When Fe$_2$Co$_3$Ni$_2$ in R3m is calculated with r2SCAN, the cell volume V (hexagonal axes, 21 atoms) is 231.8 Å³ and the volume per atom is 11.04 Å³.
We ran PET-OMat-S (machine-learned potential) on Ta4Cr3 in P6/mmm and found that its unit-cell volume is 108.7 Å³ and its number of formula units Z is 1.
When WMo3S8 in Imm2 is calculated with GFN1-xTB (tight binding) (remark: doubtful: it relaxed to a cell whose proportions differ from the given one's by over 8%), the volume of the conventional unit cell (24 atoms) is 421.8 Å³.
When Li$_2$Pb$_2$PSb in R3m is calculated with PBEsol, the cell volume (hexagonal axes) is 477.2 Å³ and the number of formula units Z is 3.
When Ca$_2$CdCuO$_4$ in Cmmm is calculated with LDA, the volume of the unit cell (Z = 2) is 195.4 Å³ and the volume per atom is 12.21 Å³.
When Nb$_5$CuSn$_4$ in P4/mmm is calculated with r2SCAN+rVV10, the unit cell volume is 196.5 Å³, the number of atoms in the cell is 10 and the volume per atom is 19.65 Å³.
We ran r2SCAN+U on Y$_2$FeGaO$_6$ in P2$_1$/c and found that its unit cell volume (20 atoms) is 223.2 Å³.
When SnAs$_2$Se$_2$Te$_2$ in I$\bar{4}$m2 is calculated with PET-OMat-S (machine-learned potential), the unit cell volume is 384.4 Å³ and the number of atoms in the cell is 14.
When UIrGa$_5$ in P4/mmm is calculated with r2SCAN, the unit-cell volume is 126.5 Å³ and the number of atoms in the cell is 7.
When Cu3Au-type TiPt$_3$ is calculated with r2SCAN, the unit cell volume is 60.27 Å³ and the number of formula units Z is 1.
We ran r2SCAN on Ba$_7$SnW$_{16}$O$_{48}$ in Cm and found that its volume of the unit cell (Z = 2) is 2176 Å³.
We ran r2SCAN on Li$_3$NpO$_4$ in Fmmm and found that its cell volume is 668.7 Å³ and its number of formula units Z is 8.
When SnSiGe$_2$O$_8$ in P2/m is calculated with SevenNet-0 (machine-learned potential), the volume of the unit cell is 119.8 Å³ and the number of formula units Z is 1.
When Sc$_3$Co$_2$Zn in P4/mmm is calculated with HISS (remark: doubtful), the unit cell volume is 104.9 Å³ and the number of atoms in the cell is 6.
When AuCu3-type YPt$_3$ is calculated with r2SCAN, the unit cell volume is 68.70 Å³, the number of formula units Z is 1 and the volume per atom is 17.18 Å³.
When LiGa2AsTe2 in I-4m2 is calculated with r2SCAN+rVV10, the unit-cell volume (12 atoms) is 320.6 Å³.
When NO$_2$Cl in P2$_1$2$_1$2$_1$ is calculated with r2SCAN+D4, the volume of the conventional unit cell is 291.0 Å³, the number of atoms in the cell is 16 and the volume per atom is 18.19 Å³.
When CsRbMgMnF$_6$ in Pmmm is calculated with r2SCAN, the conventional cell volume is 147.8 Å³ and the number of atoms in the cell is 10.
We ran MACE-MPA-0 (machine-learned potential) on LiScS2 in P3m1 and found that its unit cell volume is 147.5 Å³ and its number of atoms in the cell is 8.
We ran PBEsol on Fe$_2$PtNi$_4$ in Imm2 and found that its cell volume V (Z = 2) is 159.9 Å³.
When Sn$_2$SbPS$_6$ in Cmc2$_1$ is calculated with r2SCAN+rVV10, the volume of the unit cell is 994.0 Å³ and the number of formula units Z is 4.
When SnSi$_2$ in I4$_1$/amd is calculated with PBEsol, the volume of the unit cell is 230.2 Å³, the number of atoms in the cell is 12 and the volume per atom is 19.18 Å³.
When MoAl$_3$ in Fmmm is calculated with PBEsol, the cell volume is 237.6 Å³ and the number of formula units Z is 4.
We ran r2SCAN on Li$_6$CuAsS$_2$ in P6$_3$/mmc and found that its unit-cell volume is 307.8 Å³ and its number of formula units Z is 2.